{"formula": "LiPN2", "sg": "Pca21, No. 29", "xc": "r2SCAN", "shear modulus G [GPa]": 111, "tensile modulus [GPa]": 264}